| crystal | symmetry | case | method | result |
|---|---|---|---|---|
| OsMnKO6 | P312, trigonal | 189Os Mössbauer parameters | r2SCAN meta-GGA | isomer shift against a source of ¹⁸⁹Ir (Os) -1.79 mm/s |
| BiScOsO6 | P-31c | 189Os Mössbauer spectrum | r2SCAN meta-GGA | isomer shift against a source of ¹⁸⁹Ir (Os) -0.76 mm/s |
| Os2DySi2 | I4/mmm, tetragonal | 189Os Mössbauer parameters | r2SCAN meta-GGA | isomer shift against a source of ¹⁸⁹Ir (Os) 0.18 mm/s |
| OsWV2 | Fm-3m, cubic | 189Os Mössbauer parameters | r2SCAN meta-GGA | isomer shift against a source of ¹⁸⁹Ir (Os) -1.38 mm/s; quadrupole coupling (Os) 0.00 mm/s |
| OsCoCe | Imma, orthorhombic | 189Os Mössbauer parameters | r2SCAN meta-GGA | isomer shift against a source of ¹⁸⁹Ir (Os) -1.68 mm/s |
| Rb2Pu3OsO12 | P-1 | 189Os Mössbauer spectrum | r2SCAN meta-GGA | isomer shift against a source of ¹⁸⁹Ir (Os) -1.93 mm/s |
| OsLa3 | Pnma, orthorhombic | 189Os Mössbauer parameters | r2SCAN meta-GGA | isomer shift against a source of ¹⁸⁹Ir (Os) -2.37 mm/s |
| ZnOsSc2 | P4/mmm, tetragonal | 189Os Mössbauer parameters | r2SCAN meta-GGA | isomer shift against a source of ¹⁸⁹Ir (Os) -1.13 mm/s |